Simulation summary

Formula	Symmetry	Functional	Remark	ΔHf [eV atom⁻¹]
rhombohedral Mg2CdZn2O5	R3m	hybrid DFT (HSE06)	-	-1.87
BePb3S4	P-43m	PET-MAD-S 1.6 (machine-learned potential)	-	-0.55
tetragonal Ti3Ru2Ag	P4/mmm	DFT (r2SCAN)	-	-0.48
SrZn2Ge2	I4/mmm	DFT (r2SCAN)	-	-0.42
orthorhombic Ta2WCB2	Amm2	OFR2	doubtful: it includes the strain energy of another functional's geometry	0.01
trigonal HfPtS3Te	P3m1	DFT (r2SCAN)	doubtful: it includes the strain energy of another functional's geometry	-1.09
Ac2MnPuS6	R-3	DFT (r2SCAN)	-	-2.00
In4GaP3As2	Imm2	DFT (PBEsol)	-	-0.22